Calculated properties

Task: estimate the r2SCAN result for LiNp5S8 in P1.
Answer: cell volume V (Z = 1) 305.5 Å³

Task: estimate the PBEsol result for ScRh4Ga3 in Pmmm.
Answer: cell volume V 112.8 Å³ and number of formula units Z 1

Q: What does r2SCAN give for Fe4ZnGaN2 in P-6m2?
A: The cell volume V (8 atoms) is 85.85 Å³ and the volume per atom is 10.73 Å³.

Q: What does rev-vdW-DF2 give for ZrTiSe2S2 in P2/m?
A: The cell volume V is 132.2 Å³ and the number of formula units Z is 1.

Task: estimate the MACE-MPA-0 (machine-learned potential) result for Tl2LaLuS4 in C2/m.
Answer: cell volume V (Z = 2) 445.4 Å³

Q: What does r2SCAN give for Ti3CN2 in I4/mmm?
A: The cell volume V (12 atoms) is 116.7 Å³.

Q: What does r2SCAN give for Hf2NbB6 in P6/mmm?
A: The cell volume V is 86.85 Å³ and the number of formula units Z is 1.

Task: estimate the PBEsol result for half-Heusler MgCuBi.
Answer: cell volume V (12 atoms) 254.3 Å³ and volume per atom 21.19 Å³

Task: estimate the GFN1-xTB (tight binding) result for zinc blende copper monochloride.
Answer: cell volume V 167.1 Å³ and number of atoms in the cell 8

Q: What does r2SCAN+rVV10 give for Ca2PCl in R-3m?
A: The cell volume V (hexagonal axes, 12 atoms) is 300.4 Å³ and the volume per atom is 25.03 Å³.

Task: estimate the r2SCAN result for V2SiO4 in P-3m1.
Answer: cell volume V (14 atoms) 151.8 Å³ and volume per atom 10.84 Å³

Q: What does r2SCAN+SOC give for CuSn2 in Pnma?
A: The cell volume V is 256.6 Å³, the number of formula units Z is 4 and the volume per atom is 21.38 Å³.

Task: estimate the r2SCAN result for Zr3Ti4As4 in Immm.
Answer: cell volume V 391.8 Å³ and number of atoms in the cell 22

Task: estimate the r2SCAN result for InAl2SbAs2 in P3m1.
Answer: cell volume V (6 atoms) 161.3 Å³

Q: What does HSE06 give for Ag2CdPbTe4 in I-42m?
A: The cell volume V (Z = 2) is 558.0 Å³.

Q: What does r2SCAN give for BaSn(OH)6 in P21/c?
A: The cell volume V is 579.6 Å³, the number of formula units Z is 4 and the volume per atom is 10.35 Å³.

Q: What does HSEsol give for Cu4TiS4 in I-42m?
A: The cell volume V is 317.0 Å³ and the number of atoms in the cell is 18.

Task: estimate the r2SCAN result for scheelite-type strontium molybdate(VI) in I41/a.
Answer: cell volume V (24 atoms) 351.1 Å³ and volume per atom 14.63 Å³

Q: What does PBEsol give for Hf6Al3CN2 in C2/m?
A: The cell volume V is 376.6 Å³, the number of formula units Z is 2 and the volume per atom is 15.69 Å³.

Task: estimate the r2SCAN result for CaRuNiSi2 in I-4m2.
Answer: cell volume V 159.1 Å³ and number of formula units Z 2

Task: estimate the RPBE result for AuCdGe8 in Cmmm.
Answer: cell volume V 455.8 Å³, number of formula units Z 2 and volume per atom 22.79 Å³

Q: What does Stillinger-Weber (force field) give for ordered Cd0.5Hg0.5S0.5Te0.5 in Pm?
A: The cell volume V is 232.8 Å³ and the number of atoms in the cell is 8.

Task: estimate the r2SCAN result for Hf6Co23 in Fm-3m.
Answer: cell volume V (Z = 4) 1487 Å³

Q: What does PBEsol give for TiCu in P-6m2?
A: The cell volume V is 27.51 Å³ and the number of atoms in the cell is 2.

Task: estimate the PBE result for ordered Mg0.75Zn0.25Se0.5S0.5 in Cm.
Answer: cell volume V (16 atoms) 386.4 Å³

Task: estimate the r2SCAN+rVV10 result for MnTe in P4/nmm.
Answer: cell volume V (4 atoms) 115.1 Å³ and volume per atom 28.77 Å³

Q: What does r2SCAN give for LaPd12 in I4/mmm?
A: The cell volume V (26 atoms) is 431.1 Å³ and the volume per atom is 16.58 Å³.

Q: What does rev-vdW-DF2 give for ZnHfN2 in P3m1?
A: The cell volume V is 48.32 Å³ and the number of atoms in the cell is 4.

Q: What does r2SCAN+rVV10 give for KNbCl6 (potassium hexachloroniobate(V)) in F-43m?
A: The cell volume V (Z = 4) is 931.2 Å³.

Task: estimate the r2SCAN result for RhIr2Al3 in P4/mmm.
Answer: cell volume V 79.99 Å³ and number of atoms in the cell 6

Task: estimate the vdW-DF3-opt1 result for Nb3In in P4/mmm.
Answer: cell volume V 74.00 Å³ and number of formula units Z 1

Task: estimate the PBEsol result for rock salt yttrium monoantimonide.
Answer: cell volume V (8 atoms) 229.0 Å³